First-principles data

1. Y2RhCu (Fm-3m, #225): DFT-r2SCAN energy above hull 31 meV/atom, cohesive energy 4.95 eV/atom, states at Fermi level 0.60 per eV per atom, unenhanced Sommerfeld coefficient 5.64 mJ/(mol K²), density 7.03 g/cm³